Zn3Sr3Ba (R-3m, No. 166)
functional: r2SCAN meta-GGA
net magnetic moment: 0.39 μB per formula unit

SnIr3Li4C (P3m1, No. 156)
functional: r2SCAN meta-GGA
net magnetic moment: 0.00 μB per formula unit

ReAg2O4 (I-42m, No. 121)
functional: r2SCAN meta-GGA
net magnetic moment: 0.00 μB per formula unit

CuV13Mo14O77 (P1)
functional: r2SCAN+rVV10
remark: the magnetic order is undecided
net magnetic moment: 4.00 μB per formula unit

MnZrSe4 (P2/m)
functional: r2SCAN+rVV10
net magnetic moment: 0.00 μB per formula unit

LiPdGa (P-62m)
functional: r2SCAN meta-GGA
net magnetic moment: 0.00 μB per formula unit

MnI2 (P-3m1, No. 164)
functional: revPBE
remark: it relaxed far from the starting structure; in its own antiferromagnetic order
net magnetic moment: 0.00 μB per formula unit

NiSr2BaSi2O8 (P-3m1, No. 164)
functional: r2SCAN meta-GGA
remark: another spin order may be lower
net magnetic moment: 2.00 μB per formula unit

SnAl2MnO6 (R3, No. 146)
functional: DFT-LDA
remark: another spin order may be lower
net magnetic moment: 5.0 μB per formula unit

UPbNa2Se4 (P2/m, No. 10)
functional: r2SCAN+rVV10
net magnetic moment: 0.00 μB per formula unit

Fe2GdSrO5 (Pmc21, No. 26)
functional: PBE+U
remark: another spin order may be lower
net magnetic moment: 6.00 μB per formula unit

CoMn3Ba2As4 (P42/mcm, No. 132)
functional: r2SCAN meta-GGA
net magnetic moment: 0.00 μB per formula unit